First-principles data

Calculations on YBiO2I2 (P4mm) with rVV10 yield a cell volume (6 atoms) of 148.6 Å³.
With SCAN+rVV10, we obtain for AgNO3 (lunar caustic) (P2_12_12) (remark: doubtful: it relaxed to a cell whose proportions differ from the given one's by over 8%) a cell volume (10 atoms) of 125.7 Å³.
Calculations on La2MoO6 (P-1) with r²SCAN yield a cell volume (18 atoms) of 264.2 Å³.
With r²SCAN+D3(BJ), we obtain for W2ReS4Se2 (Cm) a cell volume of 337.3 Å³ and a number of formula units Z of 2.
With r²SCAN+rVV10, we obtain for LaGeI (P-3m1) a cell volume (Z = 2) of 194.4 Å³.
Calculations on Cs2PtBr3F3 (Fmm2) with optB88-vdW yield a cell volume of 999.6 Å³ and a number of formula units Z of 4.
Calculations on Rb4Ni11O24 (P-1) with r²SCAN+U yield a cell volume of 534.3 Å³ and a number of formula units Z of 1.
With r²SCAN+rVV10, we obtain for C10H6O4 (P2_1/c) a cell volume (40 atoms) of 381.6 Å³.
With r²SCAN, we obtain for K9Rh2O9 (P1) a cell volume (20 atoms) of 376.2 Å³.
With r²SCAN, we obtain for Gd12V11O36 (P-1) a cell volume (59 atoms) of 682.6 Å³.
With PBEsol, we obtain for L10 NiZn (P4/mmm) a cell volume of 22.57 Å³ and a number of atoms in the cell of 2.
Calculations on Ca8Cu3Ni (Pm) with PET-OMat-S (machine-learned potential) yield a cell volume of 356.3 Å³ and a number of formula units Z of 1.